First-principles data

Sc2CoNi3 (P63/mmc) by r²SCAN => density of states at the Fermi level 0.60 per eV per atom
RuCo2Ga (Fm-3m) by r2SCAN+SOC => density of electronic states g(E) within roughly 0.2 eV on either side of the Fermi level 0.283 states/eV per atom, maximum local spin moment 1.699 μB, maximum magnitude of the site-projected orbital moment 0.055 μB
TaCrSi (P-62m) by r²SCAN => unscreened plasma energy of the conduction electrons 1.99 eV, minimum principal-axis bare plasma energy ħω_p,min 1.65 eV, lowest plasmon frequency 21.67 eV, solar absorptance at zero transmittance 42 %, VLT (10 nm film) 15 %, bandwidth of hyperbolic dispersion 0.00 eV
ML α-In2Se3 (octahedral indium down) contacted by tungsten disilicide (110) by r2SCAN+rVV10 (remark: the sheet didn't stay whole) => Wad (unrelaxed) 1.326 J/m^2, sheet-to-surface distance 2.468 Å, work function Φ of the contact 4.289 eV
La4Cu3Sb8 (P-4m2) by r2SCAN+rVV10 => mean imaginary dielectric constant ε₂ due to interband transitions at wavelengths of 800 to 2500 nm 17
Li2Mg3PaSe6 (C2/m) by r²SCAN => energy above the hull (EAH) 1 meV/atom, cohesive energy (E_coh) 4.00 eV/atom, D_calc 5.04 g/cm3, formation enthalpy with spin-orbit coupling -1.514 eV/atom
amorphous TixHf1−xO2 (x = 0.6) on top of 4H-SiC by r2SCAN with hybrid band edges (remark: a learned potential made the glass) => valence band offset (barrier for holes from the semiconductor into the insulator) 1.85 eV
SnGeSe4 (P-42c), evaluated at temperature T = 300 K by r2SCAN+rVV10 => a-axis lattice thermal conductivity 1.5 W/mK, lattice thermal conductivity along the b axis 1.5 W/mK, lattice thermal conductivity along the c axis 1.9 W/mK
RbCsS (F-43m) by DFT-LDA => electron band mass 0.34 m_0
ScZr2Ni (Cmcm) by r²SCAN => interband imaginary permittivity ε″ at 3 eV 14, interband imaginary permittivity ε″ at 5 eV 7.8
Cs3KCd2Sn2 (Pm) by r²SCAN => energy above the hull (EAH) 9 meV/atom, cohesive energy (E_coh) 1.73 eV/atom, D_calc 4.18 g/cm3, formation enthalpy with spin-orbit coupling -0.292 eV/atom
CeGdSe3 (Pnma) by r2SCAN+rVV10 => spin splitting between the valence band edges 0.66 eV, energy of the other spin channel's band edge above the conduction band minimum 0.01 eV
KAlAs2O7 (P-1), evaluated at temperature T = 300 K by r²SCAN => 50% thermal conductivity accumulation frequency 96 cm⁻¹, 90% thermal conductivity accumulation frequency 383 cm⁻¹
NaCrGeS3 (P21/m) by r2SCAN+rVV10 shifted to the HSE06 gap => long-wavelength refractive index 2.76, high-frequency dielectric constant 7.61, index of refraction n for 589 nm light 3.28, static electronic birefringence 0.400, birefringence Δn at 589 nm 0.784, direct absorption onset at α = 1 μm⁻¹ 1.90 eV
Cs2PdI2Br4 (I4/mmm), hole transport by r2SCAN with spin–orbit coupling (remark: The undoped crystal's own electrons and holes change the coefficient by 10 μV/K or more up to 10¹⁹ per cm³ at 600 K and up to 10²⁰ at 900 K, and the second set's often at heavier doping and lower temperature too. Those values, of which some even have their sign reversed, hang on the gap, and on giving electrons and holes the same relaxation time. r2SCAN usually makes a gap too narrow. HSE06 gives these bands a gap of 1.02 eV) => Seebeck coefficient at 300 K and a carrier concentration of 1e+18 cm⁻³ 522 uV/K, Seebeck coefficient at 300 K and a carrier concentration of 1e+19 cm⁻³ 327 uV/K, Seebeck coefficient at 300 K and a carrier concentration of 1e+20 cm⁻³ 160 uV/K, Seebeck coefficient at 300 K and a carrier concentration of 1e+21 cm⁻³ 58 uV/K
K2LaPuO4 (P2/m) by r2SCAN+U => minimum Pu–O interatomic distance 2.40 Å, minimum La–O interatomic distance 2.44 Å, minimum K–O interatomic distance 2.83 Å